DFT results

| Formula | Space group | Case | Theory | Result |
|---|---|---|---|---|
| K2Mg(H2P2O7)2·2H2O | P-1 | at 300 K | r2SCAN | wavenumber below which vibrational modes carry 50% of the heat current 44 cm-1 |
| α-PbO2-type SnO2 | Pbcn | at 600 K | r2SCAN | wavenumber below which vibrational modes carry 50% of the heat current 84 cm-1; wavenumber below which vibrational modes carry 90% of the heat current 241 cm-1 |
| CaFeSn2O6 | P42/nmc | at 300 K | r²SCAN+U | wavenumber below which vibrational modes carry 50% of the heat current 61 cm-1; wavenumber below which vibrational modes carry 90% of the heat current 244 cm-1 |
| SrCuCrS3 | Cmcm | at 300 K | r2SCAN | wavenumber below which vibrational modes carry 50% of the heat current 66 cm-1; wavenumber below which vibrational modes carry 90% of the heat current 167 cm-1 |
| BaAs2O6 | P-31m | at 300 K | r2SCAN | wavenumber below which vibrational modes carry 50% of the heat current 95 cm-1; wavenumber below which vibrational modes carry 90% of the heat current 337 cm-1 |
| orthorhombic YF3 | - | at 600 K | r2SCAN | wavenumber below which vibrational modes carry 50% of the heat current 83 cm-1; wavenumber below which vibrational modes carry 90% of the heat current 239 cm-1 |
| LiSrBO3 | P21/c | at 300 K | r2SCAN | wavenumber below which vibrational modes carry 50% of the heat current 61 cm-1; wavenumber below which vibrational modes carry 90% of the heat current 124 cm-1 |
| CaPbMnCl6 | P-31c | at 300 K | r²SCAN+U+rVV10 | wavenumber below which vibrational modes carry 50% of the heat current 27 cm-1; wavenumber below which vibrational modes carry 90% of the heat current 137 cm-1 |